Calculated properties

We ran r2SCAN+rVV10 on Cr3C (010) [Pnma] on AcCl3 (10-10) [P6_3/m] (remark: this method failed a lab check: work of separation) and found that its interfacial work of separation is 1.06 J/m2.

We ran r2SCAN+rVV10 on monolayer MoSi2N4 on 1T-TaS2 and found that its Wad (unrelaxed) is 0.313 J/m2, its height of the monolayer above the substrate surface is 3.239 Å, its work function Φ of the contact is 5.195 eV and its vacuum level (VL) shift due to the added sheet is -0.131 eV.

When monoclinic Hf1 Mn1 O6 Sr2 in C2/m is calculated with r2SCAN+U shifted to the HSE06 gap, the RI (long-wavelength limit) is 2.17, the optical dielectric constant is 4.70, the refractive index n (λ = 589 nm) is 2.25, the Δn (long-wavelength limit) is 0.007, the birefringence (λ = 589 nm) is 0.008 and the Abbe number is 19.

When triclinic C16H11N3O2 in P-1 is calculated with r2SCAN+rVV10, the formation energy from the elements is 0.0 eV per atom.